DFT results

According to r2SCAN+U, rhombohedral MgCoZr(PO$_4$)$_3$ in R3c, No. 161 has a magnetic moment of 0.00 μB/formula unit.
At the DFT (r2SCAN) level, tetragonal Zr$_5$Fe$_2$Sb in I4/mcm, No. 140 shows a total spin moment of 0.00 μB per formula unit.
At the DFT (LDA) level, NbVO4 in Pmc21 (remark: another spin order may be lower) shows a total magnetic moment per formula unit of 2.00 μB.
At the DFT (r2SCAN) level, orthorhombic BaSrIn$_2$Se$_5$ in Cmcm, No. 63 shows a magnetic moment per formula unit of 0.00 μB.
According to DFT (r2SCAN), monoclinic Cu$_6$Cr$_3$RhMo$_4$O$_{24}$ in C2/c, No. 15 has a total spin moment per formula unit of 3.00 μB.
At the hybrid DFT (HSE06) level, monoclinic Y$_{11}$AgNb$_3$IO$_{28}$ in P2, No. 3 shows a magnetic moment of 0.00 μB per formula unit.
According to DFT (r2SCAN), TmFe2Si2 in I4/mmm has a magnetic moment per formula unit of 4.12 μB.
According to DFT (r2SCAN), tetragonal Ca$_2$CrNi$_3$P$_4$ in P-4m2, No. 115 has a magnetic moment of 2.62 μB per formula unit.
At the AM05+U level, BaVO3 in P21/m (remark: another spin order may be lower) shows a total spin moment of 1.0 μB/formula unit.
At the hybrid DFT (HSE06) level, Cs2InCrCl6 in Fm-3m (remark: not the ground state) shows a magnetic moment per formula unit of 3.0 μB.
At the r2SCAN+rVV10 level, Mn2NbS6 in C2/m (remark: the magnetic order is undecided) shows a magnetic moment of 0.00 μB per formula unit.
According to DFT (r2SCAN), monoclinic La$_3$Mg$_3$Ni$_2$ in C2/m, No. 12 has a total magnetic moment per formula unit of 0.00 μB.